When InGa4Bi in P6/mmm is calculated with DFT-r2SCAN, the electrons per atom (filled shells, In 5s) is 1.4, the band centre from the Fermi level (filled shells, In 5s) is -3.97 eV, the electrons per atom (filled shells, In 5p) is 1.3, the band centre from the Fermi level (filled shells, In 5p) is -4.00 eV, the electrons per atom (filled shells, Ga 4s) is 1.1 and the band centre from the Fermi level (filled shells, Ga 4s) is -6.29 eV.

We ran DFT-r2SCAN on Sc2RhGa2 in P4/mbm and found that its electrons per atom (filled shells, Ga 4p) is 2.5 and its band centre from the Fermi level (filled shells, Ga 4p) is -2.26 eV.

We ran DFT-r2SCAN on MnPtCuGa in F-43m and found that its electrons per atom (filled shells, Ga 4s) is 1.3, its band centre from the Fermi level (filled shells, Ga 4s) is -7.64 eV, its electrons per atom (filled shells, Ga 4p) is 2.7 and its band centre from the Fermi level (filled shells, Ga 4p) is -4.10 eV.

We ran r2SCAN+rVV10 on TeSe in Fm-3m and found that its electrons per atom (filled shells, Te 5s) is 1.9, its band centre from the Fermi level (filled shells, Te 5s) is -11.48 eV, its electrons per atom (filled shells, Te 5p) is 3.8, its band centre from the Fermi level (filled shells, Te 5p) is -3.37 eV, its electrons per atom (filled shells, Se 4p) is 4.2 and its band centre from the Fermi level (filled shells, Se 4p) is -3.91 eV.